Calculated properties

At the r2SCAN+rVV10 level, amorphous Ga₀.₁₃Te₀.₃₂Se₀.₅₅ (remark: a learned potential made the glass; its conductivities tend to be high) shows a Cahill-Pohl minimum thermal conductivity at 300 K of 0.25 W/m-K, a Cahill–Pohl κ_min in the high-temperature limit of 0.26 W/m-K, a compressional wave velocity of 2.21 km/s and a shear-wave velocity VS of 1.19 km/s.
At the r2SCAN+rVV10 level, amorphous Hf₀.₅₇Si₀.₃₅Mg₀.₀₈O₁.₉₂ (remark: a learned potential made the glass) shows a Cahill-Pohl minimum thermal conductivity at 300 K of 0.91 W/m-K, a Cahill–Pohl κ_min in the high-temperature limit of 1.0 W/m-K, a compressional wave velocity of 4.78 km/s and a shear-wave velocity VS of 2.58 km/s.
According to r2SCAN+rVV10, amorphous Ga7Te78Se15 (remark: a learned potential made the glass; its conductivities tend to be high) has a Cahill-Pohl minimum thermal conductivity at 300 K of 0.23 W/m-K, a Cahill–Pohl κ_min in the high-temperature limit of 0.23 W/m-K, a compressional wave velocity of 2.13 km/s and a shear-wave velocity VS of 1.15 km/s.
At the r2SCAN+rVV10 level, amorphous Zn₀.₄₆In₀.₂₆Hf₀.₁₅Ga₀.₁₃O₁.₃₄ (remark: a learned potential made the glass) shows a Cahill-Pohl minimum thermal conductivity at 300 K of 0.94 W/m-K, a Cahill–Pohl κ_min in the high-temperature limit of 1.0 W/m-K, a compressional wave velocity of 5.00 km/s and a shear-wave velocity VS of 2.52 km/s.
According to r2SCAN+rVV10, amorphous Si32As24Se44 (remark: a learned potential made the glass; its conductivities tend to be high) has a Cahill-Pohl minimum thermal conductivity at 300 K of 0.33 W/m-K, a Cahill–Pohl κ_min in the high-temperature limit of 0.34 W/m-K, a compressional wave velocity of 2.70 km/s and a shear-wave velocity VS of 1.51 km/s.
At the r2SCAN+rVV10 level, amorphous Ta₀.₅₂Si₀.₂₈Hf₀.₂O₂.₂₆ (remark: a learned potential made the glass) shows a Cahill-Pohl minimum thermal conductivity at 300 K of 0.78 W/m-K, a Cahill–Pohl κ_min in the high-temperature limit of 0.84 W/m-K, a compressional wave velocity of 4.12 km/s and a shear-wave velocity VS of 2.31 km/s.
According to r2SCAN+rVV10, amorphous Ge₀.₃Te₀.₃₈Se₀.₃₂ (remark: a learned potential made the glass; its conductivities tend to be high) has a Cahill-Pohl minimum thermal conductivity at 300 K of 0.25 W/m-K, a Cahill–Pohl κ_min in the high-temperature limit of 0.25 W/m-K, a compressional wave velocity of 2.22 km/s and a shear-wave velocity VS of 1.21 km/s.
At the r2SCAN+rVV10 level, amorphous Si₀.₆B₀.₂₆Al₀.₁₄O₁.₈ (remark: a learned potential made the glass) shows a Cahill-Pohl minimum thermal conductivity at 300 K of 0.98 W/m-K, a Cahill–Pohl κ_min in the high-temperature limit of 1.1 W/m-K, a compressional wave velocity of 5.35 km/s and a shear-wave velocity VS of 3.21 km/s.